Simulation summary

According to hybrid DFT (HSE06), TaV2Ir3Rh3Co3 [P-1, #2] has a unit cell volume (Z = 1) of 154.5 Å³.
At the hybrid DFT (HSE06) level, Mn2SiO6 [P42/mnm] shows a unit cell volume (Z = 2) of 155.3 Å³.
At the PET-OMAD-S (machine-learned potential) level, TiReSi [P-62m, #189] shows a unit cell volume of 126.9 Å³, a number of atoms in the cell of 9 and a volume per atom of 14.11 Å³.
According to PET-OMAD-S (machine-learned potential), TiWN2 [P4/mmm, #123] has a unit cell volume (4 atoms) of 38.46 Å³ and a volume per atom of 9.615 Å³.
At the rVV10 level, MgO [Fm-3m] shows a unit cell volume of 76.90 Å³ and a number of formula units Z of 4.
At the DFT (r2SCAN) level, CaBiO(CO3)F [C2/m] shows a unit cell volume (32 atoms) of 406.1 Å³.
At the r²SCAN+rVV10 level, C3H15Cl3MnNO3P [P21] shows a unit cell volume (54 atoms) of 548.6 Å³.
At the DFT (r2SCAN) level, RuRh3 [Pm-3m, #221] shows a unit cell volume (4 atoms) of 54.62 Å³.
At the PET-MAD-S 1.6 (machine-learned potential) level, RbKPdBr4 [Pmmm] shows a unit cell volume of 250.3 Å³, a number of formula units Z of 1 and a volume per atom of 35.76 Å³.
At the PET-OMat-S (machine-learned potential) level, Ba2Ir2CuRhB4 [C222] shows a unit cell volume of 351.0 Å³, a number of atoms in the cell of 20 and a volume per atom of 17.55 Å³.
According to DFT-PBE, ZrMnAl [Amm2, #38] has a unit cell volume (24 atoms) of 391.9 Å³.
At the rMS-RPBEl level, SnSi4C2Ge3 [Imm2, #44] shows a unit cell volume of 348.9 Å³, a number of formula units Z of 2 and a volume per atom of 17.45 Å³.
According to DFT (r2SCAN), CdGa2SnN4 [I-4, #82] has a unit cell volume of 212.3 Å³ and a number of formula units Z of 2.
At the DFT (r2SCAN) level, CrHf4N5 [R-3m, #166] shows a unit cell volume (hexagonal axes, 30 atoms) of 331.5 Å³ and a volume per atom of 11.05 Å³.
According to DFT-PBEsol, CdSiO3 [C2/m] has a unit cell volume of 215.3 Å³ and a number of atoms in the cell of 20.
At the DFT (r2SCAN) level, α-ZnSO4 shows a unit cell volume of 274.1 Å³, a number of atoms in the cell of 24 and a volume per atom of 11.42 Å³.
According to DFT-PBEsol, MgHfZn [P4/nmm, #129] has a unit cell volume (6 atoms) of 112.8 Å³ and a volume per atom of 18.80 Å³.
At the PET-MAD-S 1.6 (machine-learned potential) level, ZrTiV3Ir [R3m, #160] shows a unit cell volume (hexagonal axes) of 286.6 Å³, a number of atoms in the cell of 18 and a volume per atom of 15.92 Å³.
According to AM05, YRuPdSi2 [I-4m2, #119] has a unit cell volume of 161.7 Å³ and a number of formula units Z of 2.
At the DFT (r2SCAN) level, LaRuAl4 [Pmma] shows a unit cell volume of 231.0 Å³, a number of formula units Z of 2 and a volume per atom of 19.25 Å³.
According to EAM (force field), Ni2Co3Cu3Al8 [Amm2, #38] has a unit cell volume (32 atoms) of 427.3 Å³.
According to DFT (r2SCAN), NaAlSiO4 [P63] has a unit cell volume of 193.7 Å³ and a number of atoms in the cell of 14.
At the DFT-PBE level, Cr6InP4 [P-6m2, #187] shows a unit cell volume of 140.9 Å³, a number of formula units Z of 1 and a volume per atom of 12.81 Å³.
According to r²SCAN+U, RbCoO2 [C2/c, #15] has a unit cell volume of 558.4 Å³ and a number of formula units Z of 8.